crystal	space group	method	remark	hole eff. mass (directional harmonic avg.) [m₀]
Ga<sub>2</sub>Al<sub>2</sub>N<sub>3</sub>P	Cmm2	MS0	doubtful	0.556